{"formula": "trigonal BaRhSbO6", "sg": "P312, trigonal", "xc": "SevenNet-0+D3(BJ) (machine-learned potential)", "unit-cell volume [Å³]": 140.6, "number of formula units Z": 1, "volume per atom [Å³]": 15.63}
{"formula": "CuAl2-type AgIn2", "xc": "AM05", "unit-cell volume (Z = 4) [Å³]": 261.3}
{"formula": "cubic copper", "sg": "Fm-3m, cubic", "xc": "GFN1-xTB (tight binding)", "unit-cell volume [Å³]": 55.91, "number of atoms in the cell": 4}
{"formula": "rhombohedral Li6LaAs3", "sg": "R-3m, rhombohedral", "xc": "HSE06", "unit-cell volume (hexagonal axes) [Å³]": 513.6, "number of atoms in the cell": 30, "volume per atom [Å³]": 17.12}
{"formula": "orthorhombic ordered Hf0.5Ti1.5Zr2N", "sg": "Fmmm, orthorhombic", "xc": "r²SCAN", "unit-cell volume (40 atoms) [Å³]": 677.8, "volume per atom [Å³]": 16.95}
{"formula": "monoclinic Pt2Te3", "sg": "P21/m, monoclinic", "xc": "optB86b-vdW", "unit-cell volume [Å³]": 237.7, "number of atoms in the cell": 10, "volume per atom [Å³]": 23.77}
{"formula": "orthorhombic Er3GaS6", "sg": "Cmc21, orthorhombic", "xc": "r²SCAN", "unit-cell volume (40 atoms) [Å³]": 888.8, "volume per atom [Å³]": 22.22}
{"formula": "NiAs-type niobium(II) sulfide", "sg": "P63/mmc, hexagonal", "xc": "vdW-DF2", "unit-cell volume [Å³]": 68.29, "number of atoms in the cell": 4}
{"formula": "hexagonal YCo4Si", "sg": "P-6m2, hexagonal", "xc": "r²SCAN", "unit-cell volume (6 atoms) [Å³]": 82.68}
{"formula": "trigonal BaTeWO6", "sg": "P3, trigonal", "xc": "WC", "unit-cell volume (9 atoms) [Å³]": 146.0}
{"formula": "orthorhombic disodium disulfide", "sg": "Cmce, orthorhombic", "xc": "LDA", "unit-cell volume [Å³]": 325.2, "number of atoms in the cell": 16}
{"formula": "Pb2SnTiO6", "sg": "Fm-3m", "xc": "SevenNet-l3i5 (machine-learned potential)", "unit-cell volume (Z = 4) [Å³]": 532.4, "volume per atom [Å³]": 13.31}
{"formula": "tetragonal ZnSn3O4", "sg": "I4mm, tetragonal", "xc": "PBE+U+D3(BJ)-ATM", "unit-cell volume [Å³]": 275.8, "number of atoms in the cell": 16}
{"formula": "orthorhombic Co5Pt6Cu", "sg": "Cmmm, orthorhombic", "xc": "EAM (force field)", "unit-cell volume (Z = 2) [Å³]": 308.9}
{"formula": "cubic RbCdF3", "sg": "Pm-3m", "xc": "CHGNet 0.3.0+D3(BJ) (machine-learned potential)", "unit-cell volume (5 atoms) [Å³]": 89.57, "volume per atom [Å³]": 17.91}
{"formula": "orthorhombic LiMgLaPd2", "sg": "F222, orthorhombic", "xc": "r²SCAN", "unit-cell volume [Å³]": 408.6, "number of formula units Z": 4, "volume per atom [Å³]": 20.43}
{"formula": "tetragonal Rh2ZnIn2", "sg": "P4/mbm, tetragonal", "xc": "r²SCAN", "unit-cell volume [Å³]": 172.0, "number of formula units Z": 2}
{"formula": "hcp Gd", "sg": "P63/mmc", "xc": "LAK", "unit-cell volume (2 atoms) [Å³]": 71.54}
{"formula": "orthorhombic ordered Ba0.5Sr0.5CaSi", "sg": "Pmn21, orthorhombic", "xc": "r²SCAN", "unit-cell volume (12 atoms) [Å³]": 380.5}
{"formula": "hexagonal ordered Ba0.5Sr0.5TiTe3", "sg": "P-6m2, hexagonal", "xc": "PBE", "unit-cell volume (10 atoms) [Å³]": 317.0}
{"formula": "triclinic ThTi7O16", "sg": "P1, triclinic", "xc": "r²SCANh", "unit-cell volume [Å³]": 276.2, "number of formula units Z": 1, "volume per atom [Å³]": 11.51}
{"formula": "rhombohedral cesium hexafluorobromate(V)", "sg": "R-3m, rhombohedral", "xc": "r²SCAN", "unit-cell volume (hexagonal axes, Z = 3) [Å³]": 440.4, "volume per atom [Å³]": 18.35}
{"formula": "monoclinic Ba2Pb3SnS6", "sg": "C2, monoclinic", "xc": "r²SCAN", "unit-cell volume [Å³]": 692.5, "number of formula units Z": 2}
{"formula": "Y2Pt", "sg": "Pnma", "xc": "r²SCAN", "unit-cell volume [Å³]": 302.2, "number of atoms in the cell": 12}